BEEF-vdW, on RPBE's structures run on ZrMg2 (space group #12), (001) face finished: O adsorption energy (BEEF-vdW) = -2.35 eV